Calculated properties

## Nb-Pt compound NbPt₂ (Immm)
PBEsol+DMFT results
electronic specific-heat coefficient γ: 3.978 mJ/(mol K²)

## Ba₂PtNiS₆ (barium platinum nickel sulfide) (Fm3̄m), at 2 GPa
PBEsol+DMFT results
electronic specific-heat coefficient γ: 27.16 mJ/(mol K²)

## Ta-Fe-Ga compound Ta₆FeGa₂ (P6̄2m)
PBEsol+DMFT results
electronic specific-heat coefficient γ: 11.556 mJ/(mol K²)

## Ba2Mn2FeCoP4 (C222)
PBEsol+DMFT results
electronic specific-heat coefficient γ: 23.24 mJ/(mol K²)

## Mo₂IrNiGe₂ (molybdenum iridium nickel germanide) (P4̄m2), (001) surface plane, 12.6 Å thick layer
PBEsol+DMFT results
electronic specific-heat coefficient γ: 36.108 mJ/(mol K²)

## Nb-Ni compound NbNi₂ (I4/mmm)
PBEsol+DMFT results
electronic specific-heat coefficient γ: 4.608 mJ/(mol K²)

## TaCo (P21/m)
PBEsol+DMFT results
electronic specific-heat coefficient γ: 2.368 mJ/(mol K²)

## Br5 Cs2 I1 Mo1 (I4mm), (001) plane strained biaxially by -2.25%, remaining dimensions unchanged
PBEsol+DMFT results
electronic specific-heat coefficient γ: 102.42 mJ/(mol K²)